First-principles data

| Formula | Space group | Case | Functional | Result | measured |
|---|---|---|---|---|---|
| LiLa | Pm$\bar{3}$m | - | r2SCAN | D$_{calc}$ 4.01 g/cm^3; cohesive energy 2.62 eV per atom; electronic DOS g(E$_{F}$) 1.31 per eV per atom | - |
| Cs$_{2}$HfTe$_{3}$ | Cmcm | - | PBE | D$_{calc}$ 4.91 g/cm^3; cohesive energy 3.55 eV per atom | - |
| LiAl$_{2}$SbO$_{6}$ | R$\bar{3}$ | - | r2SCAN | D$_{calc}$ 4.94 g/cm^3; cohesive energy 5.39 eV per atom | - |
| ZrTa5C3 | P31m | - | r2SCAN | D$_{calc}$ 13.33 g/cm^3; formation energy with respect to competing phases 39 meV/atom; cohesive energy 8.26 eV per atom; electronic DOS g(E$_{F}$) 0.38 per eV per atom | - |
| tetragonal TiMnNi2Be4 intermetallic | I4/mmm, no. 139 | - | r2SCAN+rVV10 | D$_{calc}$ 5.31 g/cm^3; formation energy with respect to competing phases 109 meV/atom; cohesive energy 4.50 eV per atom; electronic DOS g(E$_{F}$) 0.45 per eV per atom | - |
| Sr$_{2}$LaTaO$_{6}$ | P2$_{1}$/c | - | r2SCAN | D$_{calc}$ 6.52 g/cm^3; formation energy with respect to competing phases 5 meV/atom; cohesive energy 6.62 eV per atom | - |
| GeF2 | P-3m1 | - | rev-vdW-DF2 | D$_{calc}$ 3.97 g/cm^3 | GeF2 (orthorhombic, P212121): density = 3.64 g/cm³ (298 K) |
| MnAsO4 | Cmcm | - | r2SCAN | D$_{calc}$ 4.63 g/cm^3; cohesive energy 4.54 eV per atom | - |
| orthorhombic sodium cerium selenide (Na2CeSe3) | Cmmm, no. 65 | - | r2SCAN+rVV10 | D$_{calc}$ 4.15 g/cm^3; formation energy with respect to competing phases 68 meV/atom; cohesive energy 4.05 eV per atom | - |
| CsRaF$_{3}$ | R3c | - | r2SCAN+rVV10 | D$_{calc}$ 5.41 g/cm^3; formation energy with respect to competing phases 84 meV/atom; cohesive energy 4.57 eV per atom | - |
| MgVS2 | R-3m | - | r2SCAN | D$_{calc}$ 3.43 g/cm^3; formation energy with respect to competing phases 61 meV/atom; cohesive energy 4.51 eV per atom | - |
| TbAl2 | P6/mmm | - | r2SCAN | D$_{calc}$ 5.61 g/cm^3; formation energy with respect to competing phases 35 meV/atom; electronic DOS g(E$_{F}$) 0.38 per eV per atom | TbAl2 (Fd-3m): density = 5.807 g/cm³ (X-ray density) |
| iron(II) fluoride | C2/m | - | r2SCAN+U | D$_{calc}$ 4.08 g/cm^3; formation energy with respect to competing phases 39 meV/atom | FeF2 (rutile, P42/mnm): density = 4.28 g/cm³ |
| Al$_{3}$O$_{2}$ | R$\bar{3}$m | without spin polarization | r2SCAN | D$_{calc}$ 3.13 g/cm^3; cohesive energy 5.30 eV per atom; electronic DOS g(E$_{F}$) 0.112 per eV per atom | - |
| Y2Mo3Sn4 | Immm | - | PBEsol | D$_{calc}$ 7.89 g/cm^3; electronic DOS g(E$_{F}$) 0.88 per eV per atom | - |
| BaCaZr2O6 | R3 | - | r2SCAN | D$_{calc}$ 5.36 g/cm^3; cohesive energy 6.81 eV per atom | - |
| URh2Ge2 | P4/nmm | no spin | r2SCAN | D$_{calc}$ 11.35 g/cm^3; cohesive energy 5.36 eV per atom; electronic DOS g(E$_{F}$) 0.799 per eV per atom | - |
| monoclinic thallium silver gallium fluoride (Tl2AgGaF6) | C2/m, no. 12 | - | r2SCAN | D$_{calc}$ 7.32 g/cm^3; formation energy with respect to competing phases -23 meV/atom; cohesive energy 3.75 eV per atom | - |
| CuNi(OH)$_{2}$F$_{2}$ | P2$_{1}$ | - | r2SCAN+rVV10 | D$_{calc}$ 4.76 g/cm^3; formation energy with respect to competing phases -18 meV/atom; cohesive energy 4.13 eV per atom | - |
| Cu2V2O7 | C2/m | - | PBEsol | D$_{calc}$ 3.51 g/cm^3 | Cu2V2O7 (β (ziesite), C2/c): density = 3.86 g/cm³ (measured specific gravity, synthetic) |
| cesium ditungstate | P2$_{1}$/c | - | r2SCAN | D$_{calc}$ 6.10 g/cm^3; formation energy with respect to competing phases 22 meV/atom; cohesive energy 5.75 eV per atom | - |
| rubidium oxide | P4/nmm | - | r2SCAN | D$_{calc}$ 4.15 g/cm^3; formation energy with respect to competing phases 49 meV/atom; cohesive energy 2.46 eV per atom | Rb2O (Fm-3m): cohesive energy = 743 kJ/mol (atomization energy of the solid); Rb2O (cubic, Fm-3m): density = 4 g/cm³ (298 K) |
| CsTlO(CO$_{3}$) | P$\bar{6}$ | - | r2SCAN | D$_{calc}$ 5.87 g/cm^3; formation energy with respect to competing phases 67 meV/atom; cohesive energy 4.44 eV per atom | - |
| indium antimonide-I | - | - | PBEsol | D$_{calc}$ 5.665 g/cm^3; mean nearest-neighbor separation 2.824 angstrom; lattice constant a 6.522 angstrom; In-site bond length averaged over the 4 nearest neighbours 2.824 angstrom | density = 5780 kg/m³ (zincblende, 298 K), a = 6.48 Å (300 K) |
| FeCrI$_{2}$F$_{2}$ | Pmna | - | r2SCAN+U | D$_{calc}$ 4.97 g/cm^3; formation energy with respect to competing phases 85 meV/atom | - |
| Sr$_{2}$MnNbO$_{6}$ | I4/m | - | r2SCAN+U | D$_{calc}$ 5.57 g/cm^3; formation energy with respect to competing phases -27 meV/atom | - |
| CsNb$_{3}$S$_{6}$ | P$\bar{6}$2m | - | r2SCAN+rVV10 | D$_{calc}$ 3.89 g/cm^3; cohesive energy 5.37 eV per atom; electronic DOS g(E$_{F}$) 0.52 per eV per atom | - |
| MgIr$_{2}$Be$_{2}$ | I4/mmm | - | r2SCAN | D$_{calc}$ 10.43 g/cm^3; cohesive energy 5.07 eV per atom; electronic DOS g(E$_{F}$) 0.24 per eV per atom | - |
| La5Tl3I | P63/mcm | - | PBE | D$_{calc}$ 7.90 g/cm^3; formation energy with respect to competing phases 9 meV/atom; cohesive energy 3.71 eV per atom; electronic DOS g(E$_{F}$) 1.09 per eV per atom | - |
| AgScO2 | P63/mmc | - | PBEsol | D$_{calc}$ 5.667 g/cm^3; mean nearest-neighbor separation 2.068 angstrom; lattice constant a 3.189 angstrom; unit-cell edge length c 12.30 angstrom; Sc-site bond length averaged over the 6 nearest neighbours 2.104 angstrom | - |
| U$_{2}$RuC$_{2}$ | I4/mmm | - | r2SCAN | D$_{calc}$ 13.41 g/cm^3; cohesive energy 6.82 eV per atom | - |
| samarium oxyfluoride | P6$_{3}$mc | - | vdW-DF-cx | D$_{calc}$ 7.69 g/cm^3 | SmOF (phase not stated): density = 7.17 g/cm³ |